Simulation summary

Crystal & Space group & Method & Calculated band gap [eV] \\
\hline
Cr9S14 & #175 & DFT-HSE06 & 0.0 \\
Na2AuTeI6 & #1 & DFT-HSE06 & 0.6 \\
CaLaCuS3 & #63 & DFT-PBEsol & 1.3 \\
TaMoRu3Ag3 & #187 & DFT-PBEsol & 0.0 \\